Nb2AlC in contact with GaP(100) / r2SCAN / specific interfacial energy: 0.43 J m-2